r2SCAN predicts that La2Rh4AlSi3 in P-4m2, no. 115 has an E_hull of 45 meV per atom, a cohesion energy of 5.79 eV atom⁻¹, a N(EF) of 0.70 per eV per atom, a γ_band of 16.6 mJ/(mol K²) and a crystal density of 7.49 g/cm3.

PBEsol predicts that GaTaO4 in Cmmm has a frequency of the lowest Γ-point optical mode (negative values denote imaginary frequencies) of 97.13 cm^-1, a mean high-frequency relative permittivity of 5.155, a mean linear expansion coefficient α at 300 K of 5.398 10⁻⁶/K, a thermodynamic Grüneisen parameter γth at 300 K of 1.097, a constant-pressure heat capacity at 300 K of 113.58 J/(mol K) and an entropy at 298.15 K of 113.76 J/(mol K).

r2SCAN predicts that Y5NS5 in C2/m, no. 12 has an E_hull of 68 meV per atom, a cohesion energy of 5.89 eV atom⁻¹, a N(EF) of 0.27 per eV per atom, a γ_band of 6.9 mJ/(mol K²) and a crystal density of 4.33 g/cm3.

r2SCAN+U gives Fe3B7O14 in Cc a phonon contribution to the entropy (T = 50 K) of 7 J/(mol K), a phonon contribution to the entropy (T = 100 K) of 41 J/(mol K), a phonon contribution to the entropy (T = 200 K) of 142 J/(mol K), a phonon contribution to the entropy (T = 298 K) of 247 J/(mol K), a phonon contribution to the entropy (T = 600 K) of 530 J/(mol K) and a phonon contribution to the entropy (T = 1000 K) of 797 J/(mol K).

PBEsol+DMFT predicts that KRuBi2O6 in R3, no. 146 (-3.6% (0001) biaxial strain, out-of-plane dimension fixed) has an electronic heat capacity coefficient of 30.97 mJ/(mol K²).

r2SCAN predicts that Ag3Zn2 in Fdd2 has an E_hull of 22 meV per atom, a cohesion energy of 2.33 eV atom⁻¹, a N(EF) of 0.21 per eV per atom, a γ_band of 2.50 mJ/(mol K²) and a crystal density of 9.43 g/cm3.

r2SCAN gives CrIr in Pmma, no. 51 an E_hull of 0.0 meV per atom, a cohesion energy of 5.56 eV atom⁻¹, a N(EF) of 0.53 per eV per atom, a γ_band of 2.48 mJ/(mol K²), a crystal density of 15.08 g/cm3 and a formation enthalpy with spin-orbit coupling of -0.251 eV atom⁻¹.

r2SCAN predicts that Y2Ni3PtAs4 in P-4m2, no. 115 has an E_hull of 92 meV per atom, a cohesion energy of 4.78 eV atom⁻¹, a N(EF) of 0.40 per eV per atom, a γ_band of 9.4 mJ/(mol K²), a crystal density of 8.49 g/cm3 and a formation enthalpy with spin-orbit coupling of -0.840 eV atom⁻¹.

r2SCAN predicts that mu-Nb6Co7 in R-3m has a heat capacity at 50 K and constant volume of 68 J/(mol K), a heat capacity at 100 K and constant volume of 190 J/(mol K), a heat capacity at 200 K and constant volume of 278 J/(mol K), a heat capacity at 298 K and constant volume of 303 J/(mol K), a heat capacity at 600 K and constant volume of 318 J/(mol K) and a heat capacity at 1000 K and constant volume of 322 J/(mol K).

r2SCAN gives SrZnSbH in P4/nmm, no. 129 an E_hull of 94 meV per atom, a cohesion energy of 2.69 eV atom⁻¹, a N(EF) of 0.016 per eV per atom, a γ_band of 0.16 mJ/(mol K²), a crystal density of 5.33 g/cm3 and a formation enthalpy with spin-orbit coupling of -0.657 eV atom⁻¹.

PBEsol+DMFT gives MnAlSi in P4/nmm, no. 129 an electronic heat capacity coefficient of 39.60 mJ/(mol K²).

r2SCAN gives LaMg2VN4 in Pmn2_1, no. 31 a heat capacity at 50 K and constant volume of 20.0 J/(mol K), a heat capacity at 100 K and constant volume of 53.6 J/(mol K), a heat capacity at 200 K and constant volume of 112.8 J/(mol K), a heat capacity at 298 K and constant volume of 147.2 J/(mol K), a heat capacity at 600 K and constant volume of 182.4 J/(mol K) and a heat capacity at 1000 K and constant volume of 192.8 J/(mol K).

r2SCAN gives Ti2TaPd3 in Cmmm, no. 65 an E_hull of 85 meV per atom, a cohesion energy of 5.37 eV atom⁻¹, a N(EF) of 0.78 per eV per atom, a γ_band of 11.04 mJ/(mol K²), a crystal density of 10.57 g/cm3 and a formation enthalpy with spin-orbit coupling of -0.429 eV atom⁻¹.

r2SCAN gives BaAg2 in P6/mmm an E_hull of 0.0 meV per atom, a cohesion energy of 2.88 eV atom⁻¹, a N(EF) of 0.34 per eV per atom, a γ_band of 2.37 mJ/(mol K²) and a crystal density of 6.57 g/cm3.

r2SCAN gives Mg3Au2 in I4/mmm, no. 139 an E_hull of 47 meV per atom, a cohesion energy of 2.90 eV atom⁻¹, a N(EF) of 0.27 per eV per atom, a γ_band of 3.20 mJ/(mol K²), a crystal density of 8.51 g/cm3 and a formation enthalpy with spin-orbit coupling of -0.517 eV atom⁻¹.

PBEsol+DMFT gives WCo4Pt in F-43m an electronic heat capacity coefficient of 54.540 mJ/(mol K²).